Computed values

A random mixed crystal of (Y0.875Ca0.125)2Ru2O7 (Fd-3m, cubic) was studied in r2SCAN, where its mean nearest neighbour distances (Y–O) equals 2.39 Å and its mean nearest neighbour distances (Ca–O) equals 2.47 Å. Within r2SCAN with spin–orbit coupling, Ca2AgSi3 (Fmmm) (remark: The undoped crystal's own electrons and holes change the coefficient by 10 μV/K or more up to 10²¹ per cm³ at 300 K, up to 10²¹ at 600 K and up to 10²¹ at 900 K, and the second set's often at heavier doping and lower temperature too. Those values, of which some even have their sign reversed, hang on the overlap, and on giving electrons and holes the same relaxation time. r2SCAN can close a real gap. HSE06 gives these bands no gap) is found to have a undoped Seebeck coefficient (c, 300 K) of -13 μV/K, a undoped Seebeck coefficient (c, 600 K) of -24 μV/K and a undoped Seebeck coefficient (c, 900 K) of -33 μV/K. ZrCoCuS4 (Imma, orthorhombic) was studied in r2SCAN (remark: has imaginary modes), where its electronic permittivity equals 15.5, its refractive index equals 3.93, its birefringence equals 0.352, its reflectance below the gap equals 0.353, its electronic polarisability equals 24.7 Å³ per formula unit and its highest polar longitudinal frequency equals 403 cm-1. Al3CrSc2 (P6_3/mmc, hexagonal) was studied in r2SCAN, where its electrons per atom (filled shells, Sc 3d) equals 1.8, its band centre from the Fermi level (filled shells, Sc 3d) equals -1.49 eV, its electrons per atom (filled shells, Cr 3d) equals 5.0, its band centre from the Fermi level (filled shells, Cr 3d) equals -2.03 eV, its electrons per atom (filled shells, Al 3p) equals 2.5 and its band centre from the Fermi level (filled shells, Al 3p) equals -2.95 eV. C4H5DyN2O7S (P2_1/c, monoclinic) was studied in r2SCAN+rVV10 (remark: 4f levels left out), where its exfoliation energy equals 55.0 meV/Å², its exfoliation energy equals 53 meV/atom, its exfoliation energy without relaxing the layer equals 68.5 meV/Å², its layer ionisation energy equals 4.55 eV and its layer thickness between outermost nuclei equals 12.61 Å. Within r2SCAN, Ge substituting for Si at the NiSi2(001)/Si(001) interface (0.84×10¹⁴ atoms/cm²) (remark: an idealized interface; this method failed its lab check) is found to have a segregation energy (from the interior of Si) of 0.00 eV, a segregation energy (from the interior of NiSi2) of -0.55 eV and a shift of the electron barrier (doped less clean) of -0.01 eV. Ba4SrAg (P21/m) was studied in r2SCAN, where its magnetisation equals 0.030 T and its spin polarisation at Fermi level equals 14 %. Within HSE12s+SOC, W2VC2 (Immm, orthorhombic) is found to have a computed band gap of 0.00 eV. Within r2SCAN, AuO (C2/c, monoclinic) (absolute temperature 600 K) is found to have a lattice thermal conductivity (a) of 8.0 W/(m K), a lattice thermal conductivity (b) of 3.1 W/(m K) and a lattice thermal conductivity (c) of 9.0 W/(m K). Within r2SCAN, PbCo2Lu2 (Cmmm, orthorhombic) is found to have a mean Bader basin volume (Lu) of 15.8 Å³, a mean Bader basin volume (Co) of 18.0 Å³ and a mean Bader basin volume (Pb) of 33.4 Å³. ScSiTe3 (P-1, triclinic) was studied in r2SCAN+rVV10, where its density equals 4.87 g/cm³, its energy above competing phases equals -31 meV/atom and its cohesive energy equals 4.11 eV/atom. CaFe2Sb2P6O24 (R-3, rhombohedral) was studied in r2SCAN+U, where its vibrational free energy (50 K) equals 93 meV/atom, its vibrational free energy (100 K) equals 92 meV/atom, its vibrational free energy (200 K) equals 84 meV/atom, its vibrational free energy (298 K) equals 71 meV/atom, its vibrational free energy (600 K) equals -1 meV/atom and its vibrational free energy (1000 K) equals -147 meV/atom. Within HSE06, the point defect Co_Ti (q = 0) (site 1 of 3) in NiCo6Ti5 (C2/m, monoclinic) (relative to the pure elements, supercell of 24 atoms) (remark: doubtful: it includes the strain energy of another functional's geometry) is found to have a formation energy of -5.83 eV. GaNa2CsF6 (R3, rhombohedral) was studied in r2SCAN, where its nearest neighbours (Ga–F) equals 1.90 Å, its nearest neighbours (Na–F) equals 2.20 Å and its nearest neighbours (Cs–F) equals 2.80 Å. Al2Ti6O (P-3m1, trigonal) was studied in MACE-MPA-0 (machine-learned potential), where its lowest optical phonon at the zone centre (negative if imaginary) equals 112.3 cm⁻¹. TiCu4S4 (I-42m, tetragonal) was studied in r2SCAN, where its mean linear thermal expansion at 300 K equals 12.8 ppm/K, its mean linear thermal expansion from 300 to 1000 K equals 13.7 ppm/K, its fully quasi harmonic thermal expansion at 300 K equals 13.9 ppm/K, its mean Gruneisen parameter at 300 K equals 1.43, its thermal pressure at 300 K equals 3.1 MPa/K and its zero point swelling equals 0.65 % of volume.